{"compound": "Y2GeI2", "space_group": "R-3m, No. 166", "system": "temperature: 900, bands: hse06, carriers: electrons, doping: 19", "method": "AMSET without the carriers' screening of phonons (r²SCAN's bands fitted to HSE06's, with spin-orbit coupling)", "electron mobility at 900 K (AMSET) [cm² V⁻¹ s⁻¹]": 18, "second-best-axis μ_n at 900 K computed with AMSET [cm² V⁻¹ s⁻¹]": 27, "fraction of electron scattering due to polar phonons in the pure crystal at 900 K [%]": 94, "polar optical phonon scattering rate of electrons in the pure crystal at 900 K [per ps]": 211.5, "AMSET carrier mobility at an n-type doping level of 10¹⁹ cm⁻³ and T = 900 K [cm² V⁻¹ s⁻¹]": 17, "σ (AMSET, n_e = 10¹⁹ cm⁻³, T = 900 K) [S/cm]": 47}
{"compound": "Pb2TeSe", "space_group": "R-3m, No. 166", "method": "AMSET without the carriers' screening of phonons (r²SCAN's bands fitted to HSE06's, with spin-orbit coupling)", "electron mobility at 900 K (AMSET) [cm² V⁻¹ s⁻¹]": 133, "AMSET-predicted Seebeck coefficient α at 900 K for 10¹⁹ cm⁻³ electron doping [uV/K]": -202, "second-best-axis μ_n at 900 K computed with AMSET [cm² V⁻¹ s⁻¹]": 130, "polar optical phonon scattering rate of electrons in the pure crystal at 900 K [per ps]": 115.4, "fraction of electron scattering due to polar phonons in the pure crystal at 900 K [%]": 94, "σ (AMSET, n_e = 10¹⁹ cm⁻³, T = 900 K) [S/cm]": 238}